Compound  Space group  System  Theory  E$_{ZPL}$ (hole capture, initial charge -1) [eV]  Reorganization energy for hole capture by the q = -1 defect [eV]  Average vibrational quantum for hole capture by a center of charge -1 [meV]  Lower-bound Huang-Rhys factor for capture of a hole by the defect with charge -1  Classical barrier ΔE$_{b}$ for non-radiative hole capture in the -1 charge state [eV]  PL peak position for radiative hole capture by the -1 charge state [eV]
Ge$_{4}$Se$_{3}$S  P-1  Cr incorporated on the Ge sublattice, site 2i at 0.24 0.62 0.62  r2SCAN+rVV10 with HSE06 band edges  1.14  0.17  19  9.4  1.34  0.97